r2SCAN meta-GGA gives LiIr₂Sn₂Ge₂ (R-3m) a unit cell volume (hexagonal axes) of 362.0 Å³ and a number of formula units Z of 3.